DFT results

Sc2S (P63mc) was studied in r2SCAN+D3(BJ)-ATM, where its formation energy equals -1.46 eV/atom. GeAs2Se4 (R-3m) was studied in r2SCAN+rVV10, where its formation energy equals -0.12 eV/atom. Within r²SCAN, orthorhombic Ta₁₁Fe₂Se₈ (Pnnm) is found to have a formation energy of -0.59 eV/atom. tetragonal Pd₂Mo (I4/mmm) was studied in SCAN (remark: doubtful: it includes the strain energy of another functional's geometry), where its formation energy equals 0.06 eV/atom. Within r²SCAN, orthorhombic Ga₅Ni₃Ho₂ (Cmc2₁) is found to have a formation energy of -0.60 eV/atom. Within r2SCAN+U, triclinic CuCo₂P₂O₈ (P-1) is found to have a formation energy of -1.96 eV/atom. Within rev-vdW-DF2, GeSnS2Te2 (P-3m1) is found to have a formation energy of -0.11 eV/atom. monoclinic Au₂RbKCs₂P₂ (Pm) was studied in WC, where its formation energy equals -0.52 eV/atom. Within r2SCAN+SOC, orthorhombic MgTi₂ (Cmcm) is found to have a formation energy of 0.19 eV/atom. orthorhombic ZnSrSi₂ (Cmcm) was studied in r²SCAN, where its formation energy equals -0.34 eV/atom. Within LDA, hexagonal tantalum phosphide (P6₃/mmc) is found to have a formation energy of -0.41 eV/atom. Within r²SCAN, Ca4PtAu2 (R-3m) is found to have a formation energy of -0.78 eV/atom.